orthorhombic GeZr3C3Sn (space group Amm2) (on the lattice of GeTa3C3Sn) was studied in hybrid DFT (HSE06), where its theoretical energy gap equals 0.00 eV.
tetragonal InAlPSb (space group P-4m2) was studied in DFT (PBEsol), where its theoretical energy gap equals 0.27 eV.
monoclinic Pd5PtAg2 (space group P2/m) was studied in DFT (r2SCAN), where its theoretical energy gap equals 0.00 eV.
Within hybrid DFT (HSE06), rhombohedral IrRh (space group R-3m) is found to have a theoretical energy gap of 0.00 eV.
TaGe (space group P213) was studied in hybrid DFT (HSE06), where its theoretical energy gap equals 0.00 eV.
Within r2SCAN0, triclinic Ba3PbW2O6F8 (space group P1) (on the lattice of Ba3CaW2O6F8) is found to have a theoretical energy gap of 5.69 eV.
Within DFT (r2SCAN), monoclinic Ag3In2Sn2 (space group C2/m) is found to have a theoretical energy gap of 0.00 eV.
Within hybrid DFT (HSE06), monoclinic Be4TiN4 (space group C2/c) is found to have a theoretical energy gap of 2.24 eV.
Within vdW-DF, HfZrNi4B4 (space group Cmmm) is found to have a theoretical energy gap of 0.00 eV.
monoclinic C6H8Cl2N2Pt (space group P2/c) was studied in HSE12s+SOC, where its theoretical energy gap equals 3.24 eV.
Within hybrid DFT (HSE06), Ag4Cu2F9 (space group C2/c) is found to have a theoretical energy gap of 0.00 eV.
Within HSE06+D3, tetragonal HgZnGeS4 (space group I-4) is found to have a theoretical energy gap of 2.92 eV.
Sn7Ga2O6 (space group C2/m) was studied in hybrid DFT (HSE06), where its theoretical energy gap equals 0.00 eV.
Within hybrid DFT (HSE06), triclinic C12H9ClN2S (space group P-1) is found to have a theoretical energy gap of 3.73 eV.
triclinic BiMgMnO6 (space group P-1) was studied in hybrid DFT (HSE06), where its theoretical energy gap equals 1.29 eV.
Within HSE03+SOC, tetragonal Rb4SSe (space group P4/mmm) (+1% biaxial strain in the (001) plane) is found to have a theoretical energy gap of 2.47 eV.